First-principles data

Calculations on a Mg_i center in orthorhombic lanthanum indate with DFT (r2SCAN) (remark: with the framework broken) yield a binding energy (BE) of one additional Mg atom of -2.69 eV.